| formula | space group | case | theory | result |
|---|---|---|---|---|
| W | P6/mmm | - | MS2 | density of states within about 0.2 eV of the Fermi energy 1.277 states/eV per atom; Fermi-surface average of vF 3.781 10⁵ m/s |
| Hf2SnSe6 | No. 12 | lattice fixed to that of Ti2SnSe6 | rev-vdW-DF2 | density of states within about 0.2 eV of the Fermi energy 0.170 states/eV per atom |
| BaPtSi3 | No. 107 | (001) in-plane biaxial strain of -1.5% | r²SCAN | density of states within about 0.2 eV of the Fermi energy 0.310 states/eV per atom; E(ε) − E(0) 5.228 meV atom⁻¹; average of the two in-plane principal stresses (tension taken as positive) -2.985 GPa |